Simulation summary

compound  space group  method  result
Ca2Ag2Al  Immm  r2SCAN  unit cell volume 239.3 Å³; number of formula units Z 2
Cu<sub>2</sub>SiTe<sub>3</sub>  Imm2, No. 44  HSE06  unit cell volume 315.7 Å³; number of formula units Z 2
In<sub>2</sub>Al<sub>2</sub>P<sub>3</sub>Bi  Pm, No. 6  LDA  unit cell volume (Z = 1) 198.5 Å³
monoclinic Cu2Al2SeSTe2  C2  r²SCAN+D3(BJ)-ATM  unit cell volume 371.2 Å³; number of formula units Z 2
TiNi<sub>2</sub>Sn  Fm-3m, No. 225  MACE-MPA-0 (machine-learned potential)  unit cell volume 228.3 Å³; number of atoms in the cell 16
dipalladium silicide (Pd<sub>2</sub>Si)  Fm-3m, No. 225  r²SCAN+SOC  unit cell volume (Z = 4) 183.8 Å³; volume per atom 15.31 Å³
Cs<sub>2</sub>In<sub>2</sub>(Te<sub>4</sub>O<sub>10</sub>)(TeO<sub>3</sub>)<sub>2</sub>  P-1, No. 2  optB88-vdW  unit cell volume (26 atoms) 471.4 Å³; volume per atom 18.13 Å³
KLiSeO<sub>4</sub>  Imm2, No. 44  SevenNet-0 (machine-learned potential)  unit cell volume 275.0 Å³; number of formula units Z 2